orthorhombic Tl₂P₂S₆ (Immm) by r2SCAN+rVV10 → unit-cell volume 484.6 Å³, number of atoms in the cell 20
monoclinic Cd₄SeTe₃ (Pm) by PBEsol+D3 → unit-cell volume 254.7 Å³, number of formula units Z 1